First-principles data

crystal & space group & theory & remark & m$_{e}$* [mₑ] \\
\hline
Ba2SrCaP2O & Cmcm & r2SCAN & - & 0.27 \\
Cd$_{3}$Te$_{7}$Zn$_{4}$ & Cm & LDA & - & 0.05 \\
ordered Ga$_{0.5}$Al$_{0.5}$Sb & P2$_{1}$/m & TASK & doubtful & 0.21 \\
CSn & R3m & r2SCAN & - & 0.09 \\